First-principles data

compound & space group & theory & remark & total spin moment [μB per formula unit] \\
\hline
LaRh6ZnGe3 & P-6m2 & PBE & - & 0.00 \\
Hf$_2$CrRh & P4/mmm, tetragonal & r2SCAN & - & 1.02 \\
HfCuSi & I4/mmm, tetragonal & r2SCAN & - & 0.00 \\
SrZn$_2$Ga$_2$N$_4$ & P4/m, tetragonal & r2SCAN & - & 0.00 \\
LaFeSi2 & Cmcm & r2SCAN & - & 0.00 \\
MgMnSe$_2$ & P-4m2, tetragonal & TASK & other calculations of this phase find no net moment & 5.0 \\
TiV & Pm-3m & PBE & - & 0.00 \\
NiMn$_2$O$_4$ (nickel manganite) & P2/m, monoclinic & r2SCAN+U & - & 6.00 \\
CdAs$_2$ (cadmium diarsenide) & I4$_1$22, tetragonal & HSEsol & - & 0.00 \\
Ca8Ga3 & P-1 & r2SCAN & - & 0.00 \\
Mn$_2$CoMg & F-43m, cubic & M06-SX & not the ground state & 10.3 \\
Co$_2$Pt$_7$ & P-31m, trigonal & HISS & - & 7.82 \\
Li$_2$SrGe & Pmmn, orthorhombic & r2SCAN & - & 0.00 \\
Ca$_4$Bi$_2$Se & Pbam, orthorhombic & r2SCAN+rVV10 & - & 0.00 \\
Ta$_2$CoB$_2$ & Immm, orthorhombic & r2SCAN & - & 0.00 \\
Ti4CuAu3 & Pmm2 & r2SCAN & - & 0.00 \\
CuZnPdO$_4$ & Imma, orthorhombic & r2SCAN & - & 0.00 \\
Si$_4$O$_7$S & R3m, rhombohedral & r2SCAN+rVV10 & - & 0.00 \\
Na$_2$CrSb$_2$S$_6$ & C2/m, monoclinic & r2SCAN & - & 2.2 \\
Mo$_2$Mn$_3$Si & P6$_3$/mmc, hexagonal & r2SCAN+rVV10 & - & 0.00 \\
MoNbSeTe$_3$ & P3m1, trigonal & PBEsol+SOC & - & 0.27 \\
Bi$_{24}$O$_{33}$(AsO$_4$)$_2$ & P222, orthorhombic & r2SCAN & - & 0.00 \\
BiBr3 & R-3c & r2SCAN+D4 & - & 0.00 \\
Sc$_3$B$_5$C & P-62m, hexagonal & r2SCAN+rVV10 & - & 0.00 \\